{"compound": "Bi2ZnB2O7", "space_group": "Pba2", "method": "r2SCAN", "hydrostatic charge constant (d_h) [pC/N]": 3.9, "minimum principal piezoelectric strain coefficient for a field along the polar axis [pC/N]": -1.9, "max. piezoelectric shear coefficient d_shear [pC/N]": 7.3, "maximum thickness-shear electromechanical coupling coefficient k² [%]": 1.6, "clamped piezoelectric film sensing FoM [GV/m]": 3.5}